Simulation summary

Compound & Symmetry & Case & Theory & Remark & Total magnetic moment per atom [μB per atom] \\
\hline
OF2 & Aea2, No. 41 & - & PBE0 & - & 0.0 \\
Li4FeW2SbO12 & P1 & - & r2SCAN+U & - & 0.0 \\
FeMgCuO3 & Cm, No. 8 & - & r2SCAN+U & - & 0.0 \\
W2VMnLi4O12 & P1, No. 1 & - & r2SCAN+U & - & 0.0 \\
WSb2F & P-3, No. 147 & - & r2SCAN+rVV10 & - & 0.0 \\
IrSrCs2O6 & Fm-3m, No. 225 & - & r²SCAN & - & 0.1 \\
Sn4PdTe4 & R3m, No. 160 & - & r2SCAN+rVV10 & - & 0.0 \\
InCoSc2 & P4/mmm, No. 123 & - & r²SCAN & - & 0.3 \\
NbInCoS3 & P21/m, No. 11 & - & r²SCAN & - & 0.0 \\
Al3MnY3Si2(10-10) slab & P-62m, No. 189 & 5.9 Å thick & HSE06 & not the ground state & 0.5 \\
Ga2O & Pca21, No. 29 & - & r²SCAN & - & 0.0 \\
AlTcSi & P4/nmm, No. 129 & - & HSEsol & - & 0.0 \\
CrMn2Se6 & C2/m, No. 12 & - & r2SCAN+rVV10 & - & 0.9 \\
Ti5MnRu4 & P4/mmm & - & r²SCAN & - & 0.1 \\
RhNiCu4 & P4/mmm & (110) surface, 5.4 Å film & LDA & - & 0.0 \\
Sn2InS6 & P-3m1, No. 164 & - & r2SCAN+rVV10 & the magnetic order is undecided & 0.1 \\